G0W0 from r2SCAN run on hexagonal ordered Ta0.5Nb0.5N (space group P-6), start: r²SCAN finished: lifetime of electrons at 2 eV by G0W0 = 13.2 fs, inelastic mean free path of electrons at 2 eV by G0W0 = 3.7 nm, lifetime of holes at 2 eV by G0W0 = 17.6 fs, inelastic mean free path of holes at 2 eV by G0W0 = 5.6 nm, inelastic mean free path of electrons at 5 eV by G0W0 = 0.8 nm
G0W0 from r2SCAN run on cubic Bi3Pb (space group Im-3m) finished: lifetime of electrons at 2 eV by G0W0 = 10.7 fs, inelastic mean free path of electrons at 2 eV by G0W0 = 16.8 nm, inelastic mean free path of electrons at 5 eV by G0W0 = 2.8 nm, lifetime of holes at 2 eV by G0W0 = 5.3 fs, inelastic mean free path of holes at 2 eV by G0W0 = 5.7 nm
G0W0 from r2SCAN run on monoclinic Bi2In5Te (space group Cm) finished: lifetime of electrons at 2 eV by G0W0 = 9.9 fs, inelastic mean free path of electrons at 2 eV by G0W0 = 8.0 nm, inelastic mean free path of electrons at 5 eV by G0W0 = 1.8 nm, lifetime of holes at 2 eV by G0W0 = 10.7 fs, inelastic mean free path of holes at 2 eV by G0W0 = 6.4 nm
G0W0 from r2SCAN run on NaCl-type InP finished: lifetime of electrons at 2 eV by G0W0 = 9.1 fs, inelastic mean free path of electrons at 2 eV by G0W0 = 12.3 nm, inelastic mean free path of electrons at 5 eV by G0W0 = 3.9 nm, lifetime of holes at 2 eV by G0W0 = 3.5 fs, inelastic mean free path of holes at 2 eV by G0W0 = 3.5 nm
G0W0 from r2SCAN run on hexagonal Ga4ZnCa (space group P6/mmm) finished: lifetime of electrons at 2 eV by G0W0 = 10.2 fs, inelastic mean free path of electrons at 2 eV by G0W0 = 9.5 nm, inelastic mean free path of electrons at 5 eV by G0W0 = 1.7 nm, lifetime of holes at 2 eV by G0W0 = 8.1 fs, inelastic mean free path of holes at 2 eV by G0W0 = 7.5 nm